Simulation summary

At the r²SCAN level, La2Pd6Ge (space group C2/m) shows a unit cell volume of 342.4 Å³, a number of formula units Z of 2 and a volume per atom of 19.02 Å³. According to r²SCAN, Ni2TaSi (space group Cmcm) has a unit cell volume of 201.3 Å³ and a number of formula units Z of 4. According to r²SCAN, SnWO5 (space group I4mm) has a unit cell volume of 258.9 Å³ and a number of atoms in the cell of 14. At the GGA-PBE level, BaEr2CuO5 (space group Pnma) shows a unit cell volume (Z = 4) of 493.2 Å³.